Computed values

When NiIr₃Si₂ (nickel iridium silicide) in No. 26 is calculated with DFT (r2SCAN), the energy above the convex hull is 74 meV/atom, the cohesive energy Ec is 6.39 eV atom⁻¹, the total DOS at the Fermi energy is 0.53 per eV per atom, the Sommerfeld parameter γ from the bare DOS at EF is 7.50 mJ/(mol K²), the ρ is 14.79 g/cm^3 and the spin-orbit-corrected formation energy per atom is -0.479 eV atom⁻¹. We ran r2SCAN+rVV10 on FeThI (iron thorium iodide) in No. 164 and found that its energy above the convex hull is 0.0 meV/atom, its cohesive energy Ec is 4.88 eV atom⁻¹, its total DOS at the Fermi energy is 0.42 per eV per atom, its Sommerfeld parameter γ from the bare DOS at EF is 2.97 mJ/(mol K²), its ρ is 7.91 g/cm^3 and its spin-orbit-corrected formation energy per atom is -0.643 eV atom⁻¹. We ran DFT (r2SCAN) on the Y-Cu-Ga compound Y₂CuGa₂ in No. 12 and found that its energy above the convex hull is 16 meV/atom, its cohesive energy Ec is 4.20 eV atom⁻¹, its total DOS at the Fermi energy is 0.44 per eV per atom, its Sommerfeld parameter γ from the bare DOS at EF is 5.20 mJ/(mol K²) and its ρ is 6.07 g/cm^3. We ran DFT (r2SCAN) on the Ti-Nb-In compound TiNb₄In in No. 65 and found that its energy above the convex hull is 1 meV/atom, its cohesive energy Ec is 5.56 eV atom⁻¹, its total DOS at the Fermi energy is 0.74 per eV per atom, its Sommerfeld parameter γ from the bare DOS at EF is 10.50 mJ/(mol K²) and its ρ is 8.11 g/cm^3. We ran DFT (r2SCAN) on the La-Mn-Al compound LaMn₄Al₈ in No. 139 and found that its energy above the convex hull is 17 meV/atom, its cohesive energy Ec is 3.85 eV atom⁻¹, its total DOS at the Fermi energy is 0.34 per eV per atom, its Sommerfeld parameter γ from the bare DOS at EF is 10.5 mJ/(mol K²) and its ρ is 4.54 g/cm^3. When the Cr-Fe-Al compound CrFe₃Al₂ in No. 65 is calculated with DFT (r2SCAN), the energy above the convex hull is 162 meV/atom, the cohesive energy Ec is 4.16 eV atom⁻¹, the total DOS at the Fermi energy is 0.62 per eV per atom, the Sommerfeld parameter γ from the bare DOS at EF is 8.82 mJ/(mol K²) and the ρ is 6.25 g/cm^3. When the La-Cu-Zn compound La₃CuZn₂ in No. 123 is calculated with DFT (r2SCAN), the energy above the convex hull is 21 meV/atom, the cohesive energy Ec is 3.36 eV atom⁻¹, the total DOS at the Fermi energy is 0.96 per eV per atom, the Sommerfeld parameter γ from the bare DOS at EF is 13.56 mJ/(mol K²) and the ρ is 6.57 g/cm^3. We ran DFT (r2SCAN) on the Mg-Pd-In compound Mg₄Pd₂In₃ in No. 12 and found that its energy above the convex hull is 5 meV/atom, its cohesive energy Ec is 2.89 eV atom⁻¹, its total DOS at the Fermi energy is 0.25 per eV per atom, its Sommerfeld parameter γ from the bare DOS at EF is 5.31 mJ/(mol K²) and its ρ is 6.01 g/cm^3. When the Ni-Cu-Zn compound Ni₂CuZn₈ in No. 12 is calculated with DFT (r2SCAN), the energy above the convex hull is 57 meV/atom, the cohesive energy Ec is 2.40 eV atom⁻¹, the total DOS at the Fermi energy is 0.31 per eV per atom, the Sommerfeld parameter γ from the bare DOS at EF is 8.0 mJ/(mol K²) and the ρ is 8.32 g/cm^3. When the Ir-Zn compound Ir₂Zn₃ in No. 12 is calculated with DFT (r2SCAN), the energy above the convex hull is 92 meV/atom, the cohesive energy Ec is 3.91 eV atom⁻¹, the total DOS at the Fermi energy is 0.42 per eV per atom, the Sommerfeld parameter γ from the bare DOS at EF is 5.00 mJ/(mol K²), the ρ is 13.88 g/cm^3 and the spin-orbit-corrected formation energy per atom is -0.177 eV atom⁻¹. We ran r2SCAN+rVV10 on Nb₃WTe₇Se in No. 160 and found that its energy above the convex hull is 45 meV/atom, its cohesive energy Ec is 4.53 eV atom⁻¹, its total DOS at the Fermi energy is 0.31 per eV per atom, its Sommerfeld parameter γ from the bare DOS at EF is 8.9 mJ/(mol K²), its ρ is 7.52 g/cm^3 and its spin-orbit-corrected formation energy per atom is -0.447 eV atom⁻¹. We ran DFT (r2SCAN) on SrPdGe in P213 and found that its energy above the convex hull is 0.0 meV/atom, its cohesive energy Ec is 4.05 eV atom⁻¹, its total DOS at the Fermi energy is 0.21 per eV per atom, its Sommerfeld parameter γ from the bare DOS at EF is 1.50 mJ/(mol K²) and its ρ is 6.06 g/cm^3.